We ran DFT-r2SCAN on Li8Sb2O10 (P-1, #2) and found that its mass per unit volume is 4.02 g/cm³, its energy relative to the most stable decomposition products is 64 meV/atom and its cohesive energy Ec is 4.17 eV per atom.
We ran r2SCAN+rVV10 on Ca3AlP3 (calcium aluminum phosphide) (Pnma, #62) and found that its mass per unit volume is 2.53 g/cm³, its energy relative to the most stable decomposition products is -30 meV/atom and its cohesive energy Ec is 4.29 eV per atom.